Calculated properties

X2 phase Y₂SiO₅, (2 0 1̄) surface; r2SCAN; surface ionization potential (IP) 6.56 eV
ZnFeF4 [Cmmm], (110) surface, ending in F over Zn, from the bulk band edges; HSE06; surface ionization potential (IP) 6.41 eV
Zn₂SiO₄ phase II, (1 1 0) surface, O-terminated, with O and Zn beneath, from the bulk band edges; HSE06; surface ionization potential (IP) 9.64 eV
MnGe(BO3)2 [R-3], (0001) surface, ending in half a plane of Mn over BO3, from the bulk band edges; HSE06; surface ionization potential (IP) 5.41 eV